Within r²SCAN, NbTi$_4$C$_4$N [I4/m, #87] is found to have a bulk modulus B of 280 GPa.
Within r2SCAN+U, Mn$_2$CoSr$_4$O$_9$ [P1, #1] is found to have a bulk modulus B of 118 GPa.
Within r²SCAN, BaRa$_2$O$_3$ [P$\bar{3}$m1, #164] is found to have a bulk modulus B of 70 GPa.
Within vdW-DF2, CdSiAs$_2$ (cadmium silicon arsenide) [P$\bar{4}$m2, #115] is found to have a bulk modulus B of 44 GPa.
Within SevenNet-0 (machine-learned potential), K2PdSe2 [Cmc21] is found to have a bulk modulus B of 24 GPa.
C$_8$H$_9$F$_2$N$_3$O$_4$ [P2$_1$, #4] was studied in r2SCAN+rVV10, where its bulk modulus B equals 18 GPa.
Ta4NbV2 [Cmmm] was studied in PET-OMAD-S (machine-learned potential), where its bulk modulus B equals 178 GPa.
Cu2SiS3 [Imm2] was studied in r²SCAN, where its bulk modulus B equals 89 GPa.
PtRh$_6$Y$_4$Ge$_6$ [Im$\bar{3}$m, #229] was studied in r²SCAN, where its bulk modulus B equals 144 GPa.
IrSi3P3 [P21] was studied in r²SCAN, where its bulk modulus B equals 144 GPa.
Ti3Fe2Pd [P4/mmm] was studied in EAM (force field), where its bulk modulus B equals 137 GPa.
Within GGA-PBEsol, AuKCs$_3$Cl$_3$ [P4/mmm, #123] is found to have a bulk modulus B of 14 GPa.
VCrO$_3$ [P1, #1] was studied in r2SCAN+U, where its bulk modulus B equals 228 GPa.
Cu$_2$IrMg$_8$ [C2/m, #12] was studied in r²SCAN, where its bulk modulus B equals 57 GPa.
Within r²SCAN, Sr3Cu2IrO9 [P-3m1] is found to have a bulk modulus B of 151 GPa.
ZrNiLa$_2$S$_5$ [Cmc2$_1$, #36] was studied in r²SCAN, where its bulk modulus B equals 87 GPa.
Rh$_2$Ni$_2$GeSi [P4mm, #99] was studied in r²SCAN, where its bulk modulus B equals 222 GPa.
AsOCl (arsenic oxychloride) [P2$_1$2$_1$2$_1$, #19] was studied in r2SCAN+D4, where its bulk modulus B equals 11 GPa.
In$_2$SbP [Cm, #8] was studied in r2SCAN+rVV10, where its bulk modulus B equals 56 GPa.
Rh$_5$Sb [Cmmm, #65] was studied in r²SCAN, where its bulk modulus B equals 243 GPa.
Within r²SCAN, Pt$_2$PdAgO$_6$ [Cmmm, #65] is found to have a bulk modulus B of 207 GPa.
Within PET-OMAD-S (machine-learned potential), HgCaO$_2$ [P6$_3$/mmc, #194] is found to have a bulk modulus B of 74 GPa.
Within r2SCAN+U, Rh$_2$CoGeO$_6$ [R3, #146] is found to have a bulk modulus B of 227 GPa.
Within r2SCAN+rVV10, Sr$_2$GeS$_4$ [P2$_1$/m, #11] is found to have a bulk modulus B of 40 GPa.